DFT results

| Crystal | Space group | Theory | Result |
|---|---|---|---|
| C13H13F2NO5 | P-1 | r2SCAN+rVV10 shifted to the HSE06 gap | principal index of refraction at λ = 589 nm with vibration direction 43° from c 1.54; n (λ = 589 nm, E at 36° to a) 1.83; principal refractive index at 589 nm (42° from b) 2.05 |
| Fr$_2$NbF$_6$ | C2/m | r2SCAN shifted to the HSE06 gap | n (λ = 589 nm, E nearly ⊥ ab) 1.57; refractive index at 589 nm for light polarized along b 1.59; n (λ = 589 nm, E at 7° to a) 1.60 |
| monoclinic NaTcBr5 | C2/c, No. 15 | r2SCAN+rVV10 shifted to the HSE06 gap | principal index of refraction at λ = 589 nm with vibration direction 53° from c 2.58; refractive index at 589 nm for light polarized along b 2.74; n (λ = 589 nm, E at 36° to a) 2.96 |
| K$_2$Ac$_2$Hf$_3$O$_{10}$ | I4/mmm | r2SCAN shifted to the HSE06 gap | refractive index at 589 nm (E ⊥ c) 1.93; c-axis refractive index at 589 nm 1.97 |
| Eu$_2$ClF$_3$ | P-4m2 | r2SCAN shifted to the HSE06 gap | refractive index at 589 nm (E ⊥ c) 1.74; c-axis refractive index at 589 nm 1.76 |
| RbTl$_3$Br$_6$ | P2$_1$/c | r2SCAN+rVV10 shifted to the HSE06 gap | n (λ = 589 nm, E at 12° to a) 2.18; principal index of refraction at λ = 589 nm with vibration direction 18° from c 2.26; refractive index at 589 nm for light polarized along b 2.42 |
| InGeSbO$_6$ | P4$_2$nm | r2SCAN shifted to the HSE06 gap | refractive index at 589 nm (E ⊥ c) 1.97; c-axis refractive index at 589 nm 2.04 |
| Bi(SO3)F | P21/m | r2SCAN shifted to the HSE06 gap | refractive index at 589 nm for light polarized along a 1.76; refractive index at 589 nm for light polarized along b 1.90; c-axis refractive index at 589 nm 1.90 |